## tetragonal MgRh4Zn2Si (P4/mmm)
r²SCAN results
ħω_p: 5.69 eV
rms band velocity at the Fermi level: 7.76 ×10⁵ m/s
ρ_0 × λ: 12.3 ×10⁻¹⁶ Ω m²
minimum plasma frequency: 5.25 eV
largest principal value of ω_p: 5.90 eV
ρ × λ (best axis): 11.4 ×10⁻¹⁶ Ω m²

## ZrSn3 (Cmcm)
r²SCAN results
ħω_p: 3.51 eV
rms band velocity at the Fermi level: 5.74 ×10⁵ m/s
ρ_0 × λ: 24.8 ×10⁻¹⁶ Ω m²
minimum plasma frequency: 2.31 eV
largest principal value of ω_p: 4.12 eV
ρ × λ (best axis): 18.9 ×10⁻¹⁶ Ω m²

## Sr8Rh3IrO16 (I-4)
r²SCAN results
ħω_p: 1.60 eV
rms band velocity at the Fermi level: 1.95 ×10⁵ m/s
ρ_0 × λ: 42.5 ×10⁻¹⁶ Ω m²
minimum plasma frequency: 0.12 eV
largest principal value of ω_p: 1.95 eV
ρ × λ (best axis): 28.4 ×10⁻¹⁶ Ω m²

## monoclinic Pd2PtAu8 (C2/m)
r²SCAN results
ħω_p: 5.86 eV
rms band velocity at the Fermi level: 9.05 ×10⁵ m/s
ρ_0 × λ: 13.8 ×10⁻¹⁶ Ω m²
minimum plasma frequency: 5.44 eV
largest principal value of ω_p: 6.51 eV
ρ × λ (best axis): 11.7 ×10⁻¹⁶ Ω m²

## CuGe2As3 (Imm2)
r²SCAN results
ħω_p: 1.85 eV
rms band velocity at the Fermi level: 5.87 ×10⁵ m/s
ρ_0 × λ: 88.1 ×10⁻¹⁶ Ω m²
minimum plasma frequency: 1.06 eV
largest principal value of ω_p: 2.53 eV
ρ × λ (best axis): 49.0 ×10⁻¹⁶ Ω m²

## hexagonal Y3IrGa3Si2 (P-62m)
r²SCAN results
ħω_p: 2.97 eV
rms band velocity at the Fermi level: 5.44 ×10⁵ m/s
ρ_0 × λ: 31.4 ×10⁻¹⁶ Ω m²
minimum plasma frequency: 2.81 eV
largest principal value of ω_p: 3.28 eV
ρ × λ (best axis): 22.5 ×10⁻¹⁶ Ω m²

## antiperovskite Mn3CuN (Pm-3m)
r²SCAN results
ħω_p: 3.21 eV
rms band velocity at the Fermi level: 4.06 ×10⁵ m/s
ρ_0 × λ: 20.8 ×10⁻¹⁶ Ω m²
transport spin polarization: 46 %

## cubic La3AcH8 (Pm-3m)
r²SCAN results
ħω_p: 3.90 eV
rms band velocity at the Fermi level: 5.48 ×10⁵ m/s
ρ_0 × λ: 18.0 ×10⁻¹⁶ Ω m²

## monoclinic Y6PdSe3S2 (C2/m)
r²SCAN results
ħω_p: 2.53 eV
rms band velocity at the Fermi level: 3.72 ×10⁵ m/s
ρ_0 × λ: 30.3 ×10⁻¹⁶ Ω m²
minimum plasma frequency: 1.94 eV
largest principal value of ω_p: 2.91 eV
ρ × λ (best axis): 24.3 ×10⁻¹⁶ Ω m²

## orthorhombic La3Sn2O (Pnma)
r²SCAN results
ħω_p: 2.04 eV
rms band velocity at the Fermi level: 3.69 ×10⁵ m/s
ρ_0 × λ: 45.8 ×10⁻¹⁶ Ω m²
minimum plasma frequency: 0.60 eV
largest principal value of ω_p: 3.21 eV
ρ × λ (best axis): 18.9 ×10⁻¹⁶ Ω m²

## Sc8Rh2Al (Imm2)
r²SCAN results
ħω_p: 1.84 eV
rms band velocity at the Fermi level: 2.01 ×10⁵ m/s
ρ_0 × λ: 31.1 ×10⁻¹⁶ Ω m²
minimum plasma frequency: 1.64 eV
largest principal value of ω_p: 2.07 eV
ρ × λ (best axis): 26.1 ×10⁻¹⁶ Ω m²

## tetragonal ordered YMg0.5Zn3.5 (P-4m2)
r²SCAN results
ħω_p: 5.92 eV
rms band velocity at the Fermi level: 6.99 ×10⁵ m/s
ρ_0 × λ: 10.3 ×10⁻¹⁶ Ω m²
minimum plasma frequency: 5.07 eV
largest principal value of ω_p: 6.31 eV
ρ × λ (best axis): 9.02 ×10⁻¹⁶ Ω m²

## orthorhombic ordered Au7In0.5Al0.5 (Amm2)
r²SCAN results
ħω_p: 6.39 eV
rms band velocity at the Fermi level: 9.80 ×10⁵ m/s
ρ_0 × λ: 12.5 ×10⁻¹⁶ Ω m²
minimum plasma frequency: 6.13 eV
largest principal value of ω_p: 6.77 eV
ρ × λ (best axis): 11.3 ×10⁻¹⁶ Ω m²

## tetragonal Ti2Rh2Au (P4/mbm)
r²SCAN results
ħω_p: 3.77 eV
rms band velocity at the Fermi level: 3.61 ×10⁵ m/s
ρ_0 × λ: 13.6 ×10⁻¹⁶ Ω m²
minimum plasma frequency: 3.56 eV
largest principal value of ω_p: 4.16 eV
ρ × λ (best axis): 11.2 ×10⁻¹⁶ Ω m²

## tetragonal MnRh2Ga3 (P4/mmm)
r²SCAN results
ħω_p: 3.73 eV
rms band velocity at the Fermi level: 5.34 ×10⁵ m/s
ρ_0 × λ: 20.1 ×10⁻¹⁶ Ω m²
minimum plasma frequency: 3.61 eV
largest principal value of ω_p: 3.79 eV
ρ × λ (best axis): 18.9 ×10⁻¹⁶ Ω m²

## monoclinic Tl5AsTe (P21/m)
r²SCAN+rVV10 results
ħω_p: 1.14 eV
rms band velocity at the Fermi level: 3.08 ×10⁵ m/s
ρ_0 × λ: 132 ×10⁻¹⁶ Ω m²
minimum plasma frequency: 0.85 eV
largest principal value of ω_p: 1.32 eV
ρ × λ (best axis): 100 ×10⁻¹⁶ Ω m²

## Lu5Ge3C (P63/mcm)
r²SCAN results
ħω_p: 2.19 eV
rms band velocity at the Fermi level: 2.44 ×10⁵ m/s
ρ_0 × λ: 27.8 ×10⁻¹⁶ Ω m²
minimum plasma frequency: 1.42 eV
largest principal value of ω_p: 3.23 eV
ρ × λ (best axis): 14.3 ×10⁻¹⁶ Ω m²

## cubic CaMg (Pm-3m)
r²SCAN results
ħω_p: 6.14 eV
rms band velocity at the Fermi level: 7.63 ×10⁵ m/s
ρ_0 × λ: 10.6 ×10⁻¹⁶ Ω m²

## monoclinic Zr2TiNi3PdAs4 (Pm)
r²SCAN results
ħω_p: 1.16 eV
rms band velocity at the Fermi level: 2.27 ×10⁵ m/s
ρ_0 × λ: 92.9 ×10⁻¹⁶ Ω m²
minimum plasma frequency: 0.99 eV
largest principal value of ω_p: 1.30 eV
ρ × λ (best axis): 72.8 ×10⁻¹⁶ Ω m²

## rhombohedral Ba6IrPdAu2 (R3)
r²SCAN results
ħω_p: 1.98 eV
rms band velocity at the Fermi level: 2.89 ×10⁵ m/s
minimum plasma frequency: 1.88 eV
largest principal value of ω_p: 2.16 eV

## tetragonal La5Au2Zn (I4/mcm)
r²SCAN results
ħω_p: 2.15 eV
rms band velocity at the Fermi level: 2.25 ×10⁵ m/s
ρ_0 × λ: 26.5 ×10⁻¹⁶ Ω m²
minimum plasma frequency: 2.15 eV
largest principal value of ω_p: 2.16 eV
ρ × λ (best axis): 25.7 ×10⁻¹⁶ Ω m²

## monoclinic CoIr2Te6 (C2/m)
r²SCAN results
ħω_p: 2.09 eV
rms band velocity at the Fermi level: 3.91 ×10⁵ m/s
ρ_0 × λ: 49.0 ×10⁻¹⁶ Ω m²
minimum plasma frequency: 1.48 eV
largest principal value of ω_p: 2.45 eV
ρ × λ (best axis): 34.7 ×10⁻¹⁶ Ω m²

## hexagonal WC
r²SCAN results
ħω_p: 3.16 eV
rms band velocity at the Fermi level: 5.42 ×10⁵ m/s
ρ_0 × λ: 28.1 ×10⁻¹⁶ Ω m²
minimum plasma frequency: 3.15 eV
largest principal value of ω_p: 3.16 eV
ρ × λ (best axis): 26.8 ×10⁻¹⁶ Ω m²

## cubic SrPd4Sn12 (Im-3)
r²SCAN results
ħω_p: 3.17 eV
rms band velocity at the Fermi level: 4.64 ×10⁵ m/s
ρ_0 × λ: 25.1 ×10⁻¹⁶ Ω m²

## orthorhombic Sc4GeSe3 (Cmmm)
r²SCAN results
ħω_p: 4.07 eV
rms band velocity at the Fermi level: 5.61 ×10⁵ m/s
ρ_0 × λ: 17.4 ×10⁻¹⁶ Ω m²
minimum plasma frequency: 4.01 eV
largest principal value of ω_p: 4.13 eV
ρ × λ (best axis): 17.3 ×10⁻¹⁶ Ω m²

## monoclinic Y6As3TeSe2 (C2/m)
r²SCAN+rVV10 results
ħω_p: 4.09 eV
rms band velocity at the Fermi level: 6.83 ×10⁵ m/s
ρ_0 × λ: 21.0 ×10⁻¹⁶ Ω m²
minimum plasma frequency: 3.59 eV
largest principal value of ω_p: 4.47 eV
ρ × λ (best axis): 18.5 ×10⁻¹⁶ Ω m²

## La2CoB10 (Pbam)
r²SCAN results
ħω_p: 2.93 eV
rms band velocity at the Fermi level: 4.06 ×10⁵ m/s
ρ_0 × λ: 24.5 ×10⁻¹⁶ Ω m²
minimum plasma frequency: 2.57 eV
largest principal value of ω_p: 3.52 eV
ρ × λ (best axis): 17.7 ×10⁻¹⁶ Ω m²

## orthorhombic Cu2Ge (Pnma)
r²SCAN results
ħω_p: 6.76 eV
rms band velocity at the Fermi level: 8.87 ×10⁵ m/s
ρ_0 × λ: 10.0 ×10⁻¹⁶ Ω m²
minimum plasma frequency: 6.00 eV
largest principal value of ω_p: 7.28 eV
ρ × λ (best axis): 8.83 ×10⁻¹⁶ Ω m²

## tetragonal ordered LaAg2In0.5Al1.5 (P-4m2)
r²SCAN results
ħω_p: 4.79 eV
rms band velocity at the Fermi level: 5.66 ×10⁵ m/s
ρ_0 × λ: 13.2 ×10⁻¹⁶ Ω m²
minimum plasma frequency: 4.31 eV
largest principal value of ω_p: 5.01 eV
ρ × λ (best axis): 11.8 ×10⁻¹⁶ Ω m²

## tetragonal Ca2CuAu4Al3 (P-4m2)
r²SCAN results
ħω_p: 5.43 eV
rms band velocity at the Fermi level: 7.28 ×10⁵ m/s
ρ_0 × λ: 12.6 ×10⁻¹⁶ Ω m²
minimum plasma frequency: 4.10 eV
largest principal value of ω_p: 5.99 eV
ρ × λ (best axis): 10.2 ×10⁻¹⁶ Ω m²

## tetragonal Ca2NiAl4Si2 (I4/mmm)
r²SCAN results
ħω_p: 2.27 eV
rms band velocity at the Fermi level: 3.07 ×10⁵ m/s
ρ_0 × λ: 36.8 ×10⁻¹⁶ Ω m²
minimum plasma frequency: 1.49 eV
largest principal value of ω_p: 2.57 eV
ρ × λ (best axis): 31.2 ×10⁻¹⁶ Ω m²

## Sc2ZrPdO (P4/mmm)
r²SCAN results
ħω_p: 3.77 eV
rms band velocity at the Fermi level: 3.17 ×10⁵ m/s
ρ_0 × λ: 12.5 ×10⁻¹⁶ Ω m²
minimum plasma frequency: 3.76 eV
largest principal value of ω_p: 3.78 eV
ρ × λ (best axis): 12.1 ×10⁻¹⁶ Ω m²